Calculated properties

When K<sub>2</sub>CaSnS<sub>4</sub> (I-42m) is calculated with r²SCAN+rVV10, the m*<sub>DOS</sub> (electrons) is 0.49 mₑ, the electron effective density of states (Nc) at 300 K is 8.7e+18 cm^-3, the energy separation between the two lowest conduction bands is 1.56 eV, the hole eff. mass is 1.7 mₑ, the m<sub>h</sub>* (DOS) is 2.9 mₑ and the effective density of states at the valence band edge at 300 K is 1.2e+20 cm^-3.

When a (100)-oriented surface of PdCrSbO<sub>6</sub> (P4<sub>2</sub>nm) (3 O termination above PdCrSb, from the bulk band edges) is calculated with HSE, the conduction band minimum below the vacuum level is 6.2 eV.

We ran r²SCAN on La6ZnIn5 (Cmmm) and found that its optical absorption per unit volume of a small spherical particle in water between 400 and 700 nm is 18 μm²/μm³ and its optical absorption per unit volume of a small spherical particle in water between 700 and 1350 nm is 4.2 μm²/μm³.

We ran r²SCAN on Y<sub>3</sub>Mg<sub>2</sub>Pd<sub>3</sub> (P6<sub>3</sub>/mcm) and found that its EFG V<sub>zz</sub> (Y) is 2.86 ×10²¹ V/m², its EFG asymmetry parameter η at the Y site is 0.78, its EFG V<sub>zz</sub> (Mg) is 0.03 ×10²¹ V/m², its EFG V<sub>zz</sub> (Pd) is 9.46 ×10²¹ V/m², its EFG asymmetry parameter η at the Pd site is 0.28 and its unsigned quadrupole coupling constant (QCC) of Pd is 151 MHz.

We ran r²SCAN+U shifted to the HSE06 gap on MnV<sub>3</sub>(PO<sub>4</sub>)<sub>6</sub> (P1) and found that its theoretical optical absorption onset relative to E<sub>g</sub> is 0.03 eV, its direct absorption edge (α = 10 μm⁻¹) is 3.28 eV, its coefficient of direct absorption for 589 nm light is 0.00 per μm and its ideal solar conversion efficiency of a 0.5 micron thick PV cell without phonon-assisted absorption is 15.8 %.

We ran r²SCAN on a dilute Te solute in L10 MnIr (P4/mmm) (remark: it replaces Ir; with a chemical potential of -0.66 eV for the replaced atom) and found that its enthalpy of solution from the pure element is 0.95 eV.

When HgGa<sub>4</sub>As<sub>4</sub>Se (R3m) is calculated with r²SCAN with spin–orbit coupling (remark: The undoped crystal's own electrons and holes change the coefficient by 10 μV/K or more up to 10¹⁸ per cm³ at 600 K and up to 10¹⁹ at 900 K, and the second set's often at heavier doping and lower temperature too. Those values, of which some even have their sign reversed, hang on the gap, and on giving electrons and holes the same relaxation time. r2SCAN usually makes a gap too narrow. HSE06 gives these bands a gap of 0.90 eV), the S (undoped, 300 K) is -621 μV K⁻¹, the S (undoped, 600 K) is -351 μV K⁻¹ and the S (undoped, 900 K) is -248 μV K⁻¹.

When FrCl<sub>4</sub>F (C2/m) is calculated with r²SCAN+rVV10, the EFG V<sub>zz</sub> (Fr) is -28.4 ×10²¹ V/m², the EFG asymmetry parameter η at the Fr site is 0.35, the EFG V<sub>zz</sub> (F) is 16.3 ×10²¹ V/m² and the EFG asymmetry parameter η at the F site is 0.03.

When ScCrF<sub>5</sub> (P2<sub>1</sub>/c) is calculated with r²SCAN+U, the magnetization is 0.45 T.

When a (100)-oriented surface of ScPtIn<sub>2</sub> (I4/mmm) (slab thickness = 9.0 Å) is calculated with r²SCAN+SOC (remark: doubtful: it includes the strain energy of another functional's geometry), the surface formation energy is 0.9 J/m^2.

We ran r²SCAN on Ag<sub>3</sub>F (P2<sub>1</sub>/m) (remark: metallic, and in good metals electrons carry most of the heat) and found that its K/μ is 4.60, its longitudinal sound velocity is 3.56 km/s, its speed of sound (transverse waves) is 1.46 km/s, its Debye sound velocity v<sub>D</sub> is 1.65 km/s, its Θ<sub>D</sub> is 197 K and its lower limit of lattice thermal conductivity is 0.58 W m⁻¹ K⁻¹.

When a B vacancy (V<sub>B</sub>) in dolomite-type BaTi(BO<sub>3</sub>)<sub>2</sub> is calculated with r²SCAN with HSE06 band edges (remark: The perfect crystal gains by a distortion that a defect or a carrier set off in another calculation, so it is probably unstable at 0 K, and these numbers are for the undistorted form), the E(2+/+) - E<sub>VBM</sub> is 1.15 eV, the E<sub>CBM</sub> - E(2+/+) is 3.09 eV, the E(+/0) - E<sub>VBM</sub> is 1.84 eV and the E<sub>CBM</sub> - E(+/0) is 2.40 eV.

We ran r²SCAN+rVV10 on orthorhombic SrZrO<sub>3</sub>(001) on a tetragonal AlInP<sub>2</sub>(100) [zincblende (110)] substrate and found that its work of separation (WoS) is 1.89 J/m^2, its smallest cross-interface atomic separation is 1.77 Å and its interface dipole potential is -1.63 eV.

When the interface of Hg<sub>0.4375</sub>Zn<sub>0.1875</sub>Mg<sub>0.375</sub>S with Hg<sub>x</sub>Zn<sub>1−x</sub>Se (x = 0.125), pseudomorphic on ZnS<sub>0.5</sub>Te<sub>0.5</sub>(001) is calculated with HSE06 with spin–orbit coupling, the E<sub>c</sub>(Hg<sub>0.125</sub>Zn<sub>0.875</sub>Se) - E<sub>c</sub>(Hg<sub>0.4375</sub>Zn<sub>0.1875</sub>Mg<sub>0.375</sub>S) is 0.422 eV, the E<sub>v</sub>(Hg<sub>0.4375</sub>Zn<sub>0.1875</sub>Mg<sub>0.375</sub>S) - E<sub>v</sub>(Hg<sub>0.125</sub>Zn<sub>0.875</sub>Se) is -0.635 eV, the theoretical energy gap of Hg<sub>0.4375</sub>Zn<sub>0.1875</sub>Mg<sub>0.375</sub>S is 2.050 eV and the theoretical energy gap of Hg<sub>0.125</sub>Zn<sub>0.875</sub>Se is 1.837 eV.

We ran r²SCAN on Ag<sub>7</sub>Au<sub>3</sub>Sb (P3m1) and found that its interband contribution to ε<sub>2</sub> at 3 eV is 6.8 and its interband contribution to ε<sub>2</sub> at 5 eV is 4.2.

We ran r²SCAN on CsLi<sub>7</sub>(P<sub>2</sub>O<sub>7</sub>)<sub>2</sub> (P-1) and found that its shortest P–O distance is 1.51 Å, its shortest Li–O distance is 1.87 Å and its shortest Cs–O distance is 3.08 Å.